Q: What does r²SCAN+rVV10 give for the (0001) facet of Sb4Te3 (space group R-3m) (outermost layer Te, subsurface Sb, Te, Sb, Te and Sb)?
A: The cleavage energy per unit area is 20.5 meV Å⁻² and the direction-averaged surface stress (tensile positive) is 0.2 N/m.